Computed values

At the r²SCAN0 level, Ca₉Hg₁₁O₂₀ in P1̄ shows a calculated VBM–CBM gap of 4.47 eV.
According to r²SCAN+rVV10, BiCuS₂ in R3̄m has a calculated VBM–CBM gap of 1.08 eV. Experimentally, BiCuS2 (Pnma) has a band gap of 1.65 eV.
At the r²SCAN+rVV10 level, HgBiSb in C2/m shows a calculated VBM–CBM gap of 0.00 eV.
According to HSE06, a (100) film of BaPdGe₃ (≈9 Å thick, Pd → Ni substitution at the outermost Pd sites) has a calculated VBM–CBM gap of 0.00 eV.
According to HSE12, PdTeO₃ in P2₁/m (+2% (001) biaxial strain, out-of-plane dimension fixed) has a calculated VBM–CBM gap of 2.73 eV.
According to LDA, UPt₂Sn in P6₃/mmc (+2.4% equibiaxial strain in (0001)) has a calculated VBM–CBM gap of 0.00 eV. In the lab, unstrained UPt2Sn (ZrPt2Al type, P63/mmc) shows a band gap of 0 eV (a metal, no gap).
According to HISS, Hf3TiCN3 in Pmm2 has a calculated VBM–CBM gap of 0.00 eV.
According to HSE06, KCd₂Zn₂P₃ in R3̄m has a calculated VBM–CBM gap of 0.25 eV.
At the PBEsol level, Ga₂SbSe in C2/m shows a calculated VBM–CBM gap of 0.00 eV.
At the HSE06 level, HfPdSi in Pnma shows a calculated VBM–CBM gap of 0.00 eV.
According to HSE06, TaNb₃B₄ in Pm3̄m (+0.8% uniaxial strain parallel to [110]) has a calculated VBM–CBM gap of 0.00 eV.
At the r2SCAN level, Hf₃Cu₄Si₄ in Immm shows a calculated VBM–CBM gap of 0.00 eV.
According to HSE06, Ca₃Tm₂UN₆ in C2/m (remark: 4f levels left out) has a calculated VBM–CBM gap of 2.80 eV.
According to DD-RSH-CAM, Mg₂SnS₄ in P3̄m1 has a calculated VBM–CBM gap of 3.28 eV. When Mg2SnS4 (orthorhombic, Pnma) is measured, the band gap is 2.05 eV (approximate).
According to r²SCAN-L, TiZrTaSe₆ in P3m1 (+1.5% equibiaxial strain in (0001)) has a calculated VBM–CBM gap of 0.00 eV.
At the HSE06 level, the (101̄0) surface of Pb₃SnS₄ in R3̄m (thickness t = 4.8 Å) shows a calculated VBM–CBM gap of 1.25 eV.